First-principles data

When MgFeCrO<sub>4</sub> (space group P4<sub>1</sub>22, tetragonal) is calculated with r²SCAN+U, the average phonon frequency of the Mg atoms is 346 1/cm, the average phonon frequency of the Fe atoms is 246 1/cm, the average phonon frequency of the Cr atoms is 318 1/cm and the average phonon frequency of the O atoms is 464 1/cm.
When Al<sub>2</sub>SbO<sub>6</sub> (space group P4<sub>2</sub>/mnm, tetragonal) is calculated with DFT-r2SCAN, the average phonon wavenumber is 424 1/cm, the Θ<sub>D</sub> from the first moment of the phonon DOS is 813 K, the largest phonon DOS gap is 36 1/cm, the vibrational zero-point energy is 78.8 meV per atom and the specific isochoric heat capacity c<sub>v</sub> at T = 298 K is 0.582 J g⁻¹ K⁻¹.
When Ca2WN3 (space group P-1) is calculated with DFT-r2SCAN, the average phonon frequency of the Ca atoms is 199 1/cm, the average phonon frequency of the W atoms is 186 1/cm and the average phonon frequency of the N atoms is 471 1/cm.
When Ti5S8 (space group C2/m) is calculated with DFT-r2SCAN, the average phonon frequency of the Ti atoms is 204 1/cm and the average phonon frequency of the S atoms is 266 1/cm.
We ran DFT-r2SCAN on D023 MnPd<sub>3</sub> and found that its average phonon frequency of the Mn atoms is 167 1/cm and its average phonon frequency of the Pd atoms is 140 1/cm.
When KBiTe<sub>2</sub> (space group R-3m, rhombohedral) is calculated with r²SCAN+rVV10, the average phonon frequency of the K atoms is 109 1/cm, the average phonon frequency of the Bi atoms is 68 1/cm and the average phonon frequency of the Te atoms is 87 1/cm.
We ran r²SCAN+rVV10 on BiZnO<sub>2</sub>F (space group P4mm, tetragonal) and found that its average phonon frequency of the Bi atoms is 112 1/cm, its average phonon frequency of the Zn atoms is 198 1/cm, its average phonon frequency of the O atoms is 421 1/cm and its average phonon frequency of the F atoms is 214 1/cm.
When ZnMnAsO6 (space group P-31c) is calculated with r²SCAN+U, the average phonon wavenumber is 390 1/cm, the Θ<sub>D</sub> from the first moment of the phonon DOS is 747 K, the largest phonon DOS gap is 50 1/cm, the vibrational zero-point energy is 72.5 meV per atom and the specific isochoric heat capacity c<sub>v</sub> at T = 298 K is 0.565 J g⁻¹ K⁻¹.
When SmCrTeO<sub>6</sub> (space group P-31c, trigonal) is calculated with r²SCAN+U, the average phonon frequency of the Sm atoms is 123 1/cm, the average phonon frequency of the Cr atoms is 330 1/cm, the average phonon frequency of the Te atoms is 261 1/cm and the average phonon frequency of the O atoms is 466 1/cm.
When rhombohedral ordered Sr$_{0.5}$Ca$_{0.5}$In$_2$O$_4$ (space group R3m, rhombohedral) is calculated with DFT-r2SCAN, the average phonon frequency of the Sr atoms is 164 1/cm, the average phonon frequency of the Ca atoms is 251 1/cm, the average phonon frequency of the In atoms is 162 1/cm and the average phonon frequency of the O atoms is 399 1/cm.
We ran DFT-r2SCAN on PrZn<sub>2</sub> (space group Imma, orthorhombic) and found that its average phonon frequency of the Pr atoms is 88 1/cm and its average phonon frequency of the Zn atoms is 125 1/cm.
We ran DFT-r2SCAN on HfB<sub>12</sub> (hafnium dodecaboride) (space group Fm-3m, cubic) and found that its average phonon frequency of the Hf atoms is 83 1/cm and its average phonon frequency of the B atoms is 682 1/cm.
We ran r²SCAN+U on MnFeTi<sub>2</sub>O<sub>6</sub> (space group P1, triclinic) and found that its average phonon frequency of the Mn atoms is 189 1/cm, its average phonon frequency of the Fe atoms is 195 1/cm, its average phonon frequency of the Ti atoms is 320 1/cm and its average phonon frequency of the O atoms is 430 1/cm.
We ran DFT-r2SCAN on rock-salt NaCl (space group Fm-3m) and found that its average phonon frequency of the Na atoms is 158 1/cm and its average phonon frequency of the Cl atoms is 140 1/cm.
We ran r²SCAN+U on NiMnP<sub>2</sub>O<sub>7</sub> (space group C2, monoclinic) and found that its average phonon frequency of the Ni atoms is 208 1/cm, its average phonon frequency of the Mn atoms is 178 1/cm, its average phonon frequency of the P atoms is 643 1/cm and its average phonon frequency of the O atoms is 523 1/cm.
When Ca<sub>2</sub>CuF<sub>6</sub> (space group Cmce, orthorhombic) is calculated with DFT-r2SCAN, the average phonon frequency of the Ca atoms is 229 1/cm, the average phonon frequency of the Cu atoms is 217 1/cm and the average phonon frequency of the F atoms is 284 1/cm.
We ran r²SCAN+rVV10 on In<sub>2</sub>GeTe (space group I-42d, tetragonal) and found that its average phonon wavenumber is 123 1/cm, its Θ<sub>D</sub> from the first moment of the phonon DOS is 236 K, its largest phonon DOS gap is 32 1/cm, its vibrational zero-point energy is 22.9 meV per atom and its specific isochoric heat capacity c<sub>v</sub> at T = 298 K is 0.224 J g⁻¹ K⁻¹.
When CsYZnTe3 (space group Cmcm) is calculated with r²SCAN+rVV10, the average phonon frequency of the Cs atoms is 55 1/cm, the average phonon frequency of the Y atoms is 128 1/cm, the average phonon frequency of the Zn atoms is 127 1/cm and the average phonon frequency of the Te atoms is 99 1/cm.
When NaBa3PdO6 (space group R-3c) is calculated with DFT-r2SCAN, the average phonon frequency of the Na atoms is 206 1/cm, the average phonon frequency of the Ba atoms is 104 1/cm, the average phonon frequency of the Pd atoms is 249 1/cm and the average phonon frequency of the O atoms is 342 1/cm.
We ran DFT-r2SCAN on Ni2FeSe4 (space group C2/m) and found that its average phonon frequency of the Ni atoms is 179 1/cm, its average phonon frequency of the Fe atoms is 132 1/cm and its average phonon frequency of the Se atoms is 143 1/cm.
When Cd<sub>2</sub>OS (space group I-42d, tetragonal) is calculated with DFT-r2SCAN, the average phonon frequency of the Cd atoms is 108 1/cm, the average phonon frequency of the O atoms is 389 1/cm and the average phonon frequency of the S atoms is 246 1/cm.
When SrCa<sub>2</sub>CuF<sub>8</sub> (space group P-1, triclinic) is calculated with DFT-r2SCAN, the average phonon frequency of the Sr atoms is 156 1/cm, the average phonon frequency of the Ca atoms is 220 1/cm, the average phonon frequency of the Cu atoms is 202 1/cm and the average phonon frequency of the F atoms is 271 1/cm.
When RhO(OH) (space group Pmn21) is calculated with DFT-r2SCAN, the average phonon frequency of the Rh atoms is 255 1/cm, the average phonon frequency of the O atoms is 539 1/cm and the average phonon frequency of the H atoms is 1514 1/cm.
We ran DFT-r2SCAN on La2OSe2 (space group P21/c) and found that its average phonon frequency of the La atoms is 118 1/cm, its average phonon frequency of the O atoms is 318 1/cm and its average phonon frequency of the Se atoms is 128 1/cm.
We ran DFT-r2SCAN on CaCu<sub>2</sub>F<sub>9</sub> (space group P321, trigonal) and found that its average phonon frequency of the Ca atoms is 204 1/cm, its average phonon frequency of the Cu atoms is 294 1/cm and its average phonon frequency of the F atoms is 279 1/cm.
We ran r²SCAN+U on CoMnTeO<sub>6</sub> (space group P4<sub>2</sub>nm, tetragonal) and found that its average phonon wavenumber is 401 1/cm, its Θ<sub>D</sub> from the first moment of the phonon DOS is 768 K, its largest phonon DOS gap is 36 1/cm, its vibrational zero-point energy is 74.5 meV per atom and its specific isochoric heat capacity c<sub>v</sub> at T = 298 K is 0.483 J g⁻¹ K⁻¹.
We ran r²SCAN+rVV10 on Cd(C<sub>2</sub>H<sub>6</sub>OS)<sub>2</sub>(SCN)<sub>2</sub> (space group P-1, triclinic) and found that its average phonon frequency of the N atoms is 538 1/cm, its average phonon frequency of the H atoms is 1610 1/cm, its average phonon frequency of the Cd atoms is 106 1/cm, its average phonon frequency of the C atoms is 701 1/cm, its average phonon frequency of the O atoms is 413 1/cm and its average phonon frequency of the S atoms is 315 1/cm.
We ran DFT-r2SCAN on Ca<sub>2</sub>Pt<sub>3</sub>O<sub>8</sub> (space group C2/m, monoclinic) and found that its average phonon frequency of the Ca atoms is 222 1/cm, its average phonon frequency of the Pt atoms is 199 1/cm and its average phonon frequency of the O atoms is 479 1/cm.
We ran DFT-r2SCAN on Zr6Pt7Al16 (space group Fm-3m) and found that its average phonon frequency of the Zr atoms is 159 1/cm, its average phonon frequency of the Pt atoms is 110 1/cm and its average phonon frequency of the Al atoms is 293 1/cm.
When β-tellurium dioxide is calculated with r²SCAN+rVV10, the average phonon frequency of the Te atoms is 180 1/cm and the average phonon frequency of the O atoms is 404 1/cm.
When In2TeO6 (space group P321) is calculated with DFT-r2SCAN, the average phonon frequency of the In atoms is 171 1/cm, the average phonon frequency of the Te atoms is 262 1/cm and the average phonon frequency of the O atoms is 466 1/cm.
When CsCr<sub>5</sub>Se<sub>8</sub> (space group C2/m, monoclinic) is calculated with DFT-r2SCAN, the average phonon wavenumber is 167 1/cm, the Θ<sub>D</sub> from the first moment of the phonon DOS is 321 K, the largest phonon DOS gap is 19 1/cm, the vibrational zero-point energy is 31.2 meV per atom and the specific isochoric heat capacity c<sub>v</sub> at T = 298 K is 0.320 J g⁻¹ K⁻¹.